First-principles data

WHfSe4 (Cm)
functional: rev-vdW-DF2
cell volume V: 266.8 Å³
number of formula units Z: 2
volume per atom: 22.23 Å³

strontium zirconium tantalum oxide (Sr$_2$ZrTaO$_6$) (Fm$\bar{3}$m)
functional: PET-OMat-S (machine-learned potential)
cell volume V (40 atoms): 560.4 Å³

Ru-Ir-Co compound RuIrCo$_4$ (Amm2)
functional: SevenNet-0 (machine-learned potential)
cell volume V (12 atoms): 147.9 Å³
volume per atom: 12.32 Å³

TiSSe (P$\bar{3}$m1)
functional: vdW-DF3-opt2
cell volume V (6 atoms): 121.0 Å³

A15 W$_3$Si
functional: DFT-r2SCAN
cell volume V: 118.6 Å³
number of formula units Z: 2

Ag-Cu-Ga compound AgCuGa (P$\bar{6}$m2)
functional: r²SCAN-L
cell volume V: 45.54 Å³
number of formula units Z: 1

mercury tungsten nitride (Hg$_3$WN$_4$) (I$\bar{4}$2m)
functional: DFT-r2SCAN
cell volume V (Z = 2): 258.4 Å³
volume per atom: 16.15 Å³

PbFCl-type SrFI
functional: DFT (LDA)
cell volume V: 146.9 Å³
number of formula units Z: 2
volume per atom: 24.48 Å³

MgIn$_2$GeN$_4$ (I$\bar{4}$2m)
functional: r²SCAN+rVV10
cell volume V (Z = 2): 216.3 Å³

Sn$_6$Ge$_3$Si (R3m)
functional: GFN1-xTB (tight binding)
cell volume V (hexagonal axes): 884.3 Å³
number of formula units Z: 3

indium antimonide-I
functional: DFT-PBEsol
cell volume V (Z = 4): 277.5 Å³

braggite PdPt$_3$S$_4$
functional: HSEsol
cell volume V: 265.6 Å³
number of atoms in the cell: 16